HSEsol run on NiIn4 intermetallic (R-3m, rhombohedral), Mg atom occupying an In lattice site (MgIn) (12-fold site), site fraction 1/28 finished: electronic density of states near the Fermi level (within about 0.4 eV) = 0.342 states/eV per atom